Computed values

## Cs2BaZn2S4 [C2/m]
PBEsol results
calculated direct band gap: 2.078 eV

## Ni2ZrMgSb2 [I-42d], calculated at 600 K
r2SCAN results
a-axis lattice thermal conductivity: 4.2 W/m·K
lattice thermal conductivity along the b axis: 4.2 W/m·K
lattice thermal conductivity along the c axis: 3.9 W/m·K